DFT results

Formula	Symmetry	Functional	ΔH_f [eV per atom]
TiTaCr	P3m1	r²SCAN	0.08
lithium yttrium iridium oxide (LiY2IrO6)	P21/c	r²SCAN	-2.60
Ca2Ag3AsO6	C2/m	r²SCAN	-1.62
intermetallic Fe2Ni3Pt	P4/mmm	GGA-PBEsol	-0.03
intermetallic CaV2Ga4	I4/mmm	r²SCAN	-0.35
intermetallic La3AgIn3	C2/m	r²SCAN	-0.58
intermetallic Sc4FeRu	P4/mmm	r²SCAN	-0.24
Ti2MnIr2PdMg2	P-4m2	r²SCAN	-0.61